BaInCl3 (P21/m) by r2SCAN+rVV10 -> electrons per atom (filled shells, Ba 5p) 6.0, band centre from the valence band top (filled shells, Ba 5p) -11.62 eV, electrons per atom (filled shells, In 5s) 1.9, band centre from the valence band top (filled shells, In 5s) -1.90 eV, electrons per atom (filled shells, In 5p) 0.8, electrons per atom (filled shells, Cl 3p) 5.7